Simulation summary

* Ni$_2$MgO$_4$ (I4$_1$/a), (001)-oriented surface, top layer 2 O, then 2 Ni, from the bulk band edges: HSE surface electron affinity (EA) 5.2 eV
* Sr$_2$CuP$_2$O$_8$ (C2/m), (20$\bar{1}$)-oriented surface, top layer Sr, then O, from the bulk band edges: HSE surface electron affinity (EA) 1.9 eV
* SrAgBiSe3 (P21/m), (100) surface, ending in Ag over Se, from the bulk band edges: r2SCAN+rVV10 surface electron affinity (EA) 3.9 eV
* ZnAl2S4 (Fd-3m), (311) surface, ending in half a plane of Al over 3 S, from the bulk band edges: HSE surface electron affinity (EA) 3.8 eV
* AlCl3 (001) (C2/m, no. 12), terminated by 3 Cl over 2 Al, from the bulk band edges: HSE surface electron affinity (EA) 2.1 eV
* Cs2ScAgF6 (Fm-3m), (110) surface, 12.6 Å film: r²SCAN surface electron affinity (EA) 3.0 eV
* InScZnS$_4$ (Imma), (110)-oriented surface, top layer half a plane of Zn, then ScInS$_4$, from the bulk band edges: HSE surface electron affinity (EA) 4.4 eV